DFT results

Within r2SCAN, GaMg$_5$Sn (P4/mmm) is found to have a colour CIELAB (L*) of 87, a colour CIELAB (a*) of 1, a colour CIELAB (b*) of -5 and a colour CIELAB (C*) of 5.